Calculated properties

We ran SOGGA on Mg replacing Ga (site 1 of 2) in In₂Ga₃AlAs₆ in P2 (1/6 substitution) and found that its calculated largest Eg near the Fermi energy is 0.309 eV and its calculated ε(lowest unoccupied) − ε(highest occupied) is 0.000 eV.
When MnRhPt₂ in Cmmm is calculated with r2SCAN meta-GGA, the ⟨V_Bader⟩(Mn) is 10.0 Å3, the ⟨V_Bader⟩(Rh) is 14.1 Å3 and the ⟨V_Bader⟩(Pt) is 17.1 Å3.
We ran r2SCAN meta-GGA on MgPd₂Zn₂ in C2/m and found that its shear modulus is 26.3 GPa, its E-modulus is 73.1 GPa, its Poisson ratio (ν) is 0.39, its calculated density is 8.29 g/cm^3, its bulk modulus B is 112 GPa and its elastic anisotropy index Aᵁ is 21.
When CdZrZn₂ in P4/mmm is calculated with r2SCAN meta-GGA (remark: without LO-TO splitting), the highest phonon wavenumber at q = 0 (without LO–TO splitting) is 190 cm⁻¹.
We ran r2SCAN meta-GGA on La₃CuAg₂ in P4/mmm and found that its C11 is 74.9 GPa, its C12 is 41.6 GPa, its C13 is 45.7 GPa, its C33 is 73.8 GPa, its C44 is 22.0 GPa and its C66 is 21.5 GPa.
We ran r2SCAN meta-GGA on HfScZn₂ in Fm3̄m and found that its calculated density is 8.168 g/cm^3, its mean NN distance is 2.860 Å, its unit-cell parameter a is 6.604 Å and its ⟨d⟩ from the Sc site to its 8 NNs is 2.860 Å.
When Cm₄O₃Br₄ in Pmm2 is calculated with r²SCAN+rVV10, the in-plane effective electron mass m*e,∥ is 1.6 m_0, the conduction-band density-of-states effective mass is 2.1 m_0, the electron effective density of states (Nc) at room temperature is 7.7e+19 cm⁻³, the CB1–CB2 separation within the CBM spin channel is 0.08 eV, the energy offset to the CBM of the other spin channel is 0.03 eV and the effective mass of a hole (m*h) is 3.1 m_0.
We ran HSE06 hybrid DFT on a substitutional S impurity paired with a substitutional Se impurity in diamond cubic silicon in Fd3̄m and found that its binding energy (positive means attraction) for S_Si• + Se_Si• → (S_Si–Se_Si)•• is 2.05 eV, its binding energy (positive means attraction) for S_Si• + Se_Si× → (S_Si–Se_Si)• is 2.18 eV and its binding energy (positive means attraction) for S_Si× + Se_Si× → (S_Si–Se_Si)× is 2.08 eV.
We ran r²SCAN + spin-orbit coupling on holes in Cd3ZnTe4 in I-42m and found that its thermopower at room temperature for a doping level of 1e+18 cm⁻³ is 467 uV/K, its thermopower at room temperature for a doping level of 1e+19 cm⁻³ is 273 uV/K, its thermopower at room temperature for a doping level of 1e+20 cm⁻³ is 108 uV/K and its thermopower at room temperature for a doping level of 1e+21 cm⁻³ is 31 uV/K.
When Ba2In7Sn in P-4m2 (-0.5% uniaxial strain along [110]) is calculated with PET-MAD-S 1.6 (machine-learned potential), the V/N is 30.4 Å³ per atom.
We ran r2SCAN meta-GGA on BaCu₂Ga₅ in Immm and found that its ρλ along the worst axis is 19.2 ×10⁻¹⁶ Ω m².
When Sr₅V₂N₆ in C2/c is calculated with r2SCAN meta-GGA, the bulk modulus K is 85 GPa.
When 1L-Sb₂Te₃/Cd(101̄0) is calculated with r²SCAN+rVV10, the vacuum level shift on adding the 2D layer is 0.187 eV.
When CsNiP in P1̄ is calculated with r²SCAN+rVV10, the μ0M is 0.032 T and the P(EF) is 6 %.
We ran r2SCAN meta-GGA on NaLuRuH₆ in F4̄3m and found that its calculated smallest direct gap is 3.04 eV.
We ran r2SCAN meta-GGA on orthorhombic LuAP and found that its abs(CQ) for Al is 1.67 MHz and its position of the highest-frequency peak in the aluminum NQR spectrum is 0.481 MHz.
We ran DFT (PBEsol) on Y2W2O9 in P-1 and found that its static dielectric constant ε0 is 21.8.
When Sn3SbSe6 in P21/m is calculated with r²SCAN+rVV10, the average Sn Bader charge is 1.11 e, the average Sb Bader charge is 1.03 e and the average Se Bader charge is -0.73 e.
We ran r²SCAN+U on VO2 in P1 and found that its C45 is 8.5 GPa, its C46 is -5.8 GPa and its C56 is -1.5 GPa.
We ran DFT (PBEsol) on MoRu₄Cu in I422 and found that its ΔEf is 0.45 eV/atom.
We ran r²SCAN+rVV10 on Rb₂SrInSb₂ in Ibam and found that its reflectivity for light of wavelength 450 nm is 31 %, its reflectivity for light of wavelength 550 nm is 29 %, its reflectivity for light of wavelength 633 nm is 35 % and its reflectivity for light of wavelength 650 nm is 34 %.
We ran r2SCAN meta-GGA on Na3BeAlSi2O8 in P21212 (at 600 K) and found that its median mean free path of heat-carrying phonons is 22 nm, its median group velocity of heat-carrying phonons is 3.8 km/s and its median heat-carrier lifetime is 4.2 ps.
We ran r2SCAN meta-GGA on Ti₄As₃ in I4̄3d and found that its electron–phonon coupling constant λ is 0.77, its share of the total EPC constant due to the three lowest-frequency phonon branches is 12 %, its superconducting transition temperature is 7.5 K, its anisotropic superconducting transition temperature is 9.0 K, its superconducting transition temperature from the McMillan formula is 8.0 K and its Tc (Allen-Dynes) is 8.3 K.
When Li₂SiSSe₂ in Imm2 is calculated with TPSS, the harmonic average of the effective mass of holes over crystal directions is 0.742 m_0.
We ran r2SCAN meta-GGA on NaSrP in P6̄2m and found that its shear modulus is 32 GPa and its E-modulus is 75 GPa.
We ran revTPSS on LaGaSi in P6̄m2 and found that its calculated band gap is 0.00 eV.
When NbNi₆Al in P6̄m2 is calculated with r2SCAN meta-GGA, the shear modulus is 89.5 GPa, the E-modulus is 236 GPa, the Poisson ratio (ν) is 0.32, the calculated density is 8.52 g/cm^3, the bulk modulus B is 218 GPa and the elastic anisotropy index Aᵁ is 0.43.
When Fe₃Ir₂Ni₅ in P3m1 is calculated with r2SCAN meta-GGA, the density of states within about 0.2 eV of the Fermi energy is 1.139 states/eV per atom, the spin polarisation in the vicinity of the Fermi level is -50.56 % and the maximum spin magnetic moment on a single atom is 2.850 Bohr magnetons.
When K₂PdS₂ in Immm is calculated with r2SCAN meta-GGA, the C11 is 112 GPa, the C12 is 27.9 GPa, the C13 is 15.3 GPa, the C22 is 64.3 GPa, the C23 is 16.3 GPa and the C33 is 61.1 GPa.
When the In₀.₈₁₂₅Al₀.₁₈₇₅As₀.₂₅P₀.₇₅/InₓAl₁₋ₓAs (x = 0.5625) heterojunction grown on InP(001) is calculated with HSE06 + spin-orbit coupling, the CBM of the second layer relative to the first layer is 0.009 eV, the VBM of the first layer relative to the second layer is -0.180 eV, the calculated Eg(first layer) is 1.464 eV and the calculated Eg(second layer) is 1.293 eV.
When the (010) palladium dioxide surface in Pnnm (top layer a half-occupied layer of O, then Pd, 2 O and Pd, from the bulk band edges) is calculated with HSE06 hybrid DFT, the CBM depth below vacuum is 7.60 eV.
When RaSr₃F₈ in Pm3̄m is calculated with HSE06 hybrid DFT, the calculated smallest direct gap is 8.54 eV, the calculated fundamental gap including spin–orbit effects is 7.89 eV and the calculated direct gap Eg,dir with spin-orbit coupling included is 8.27 eV.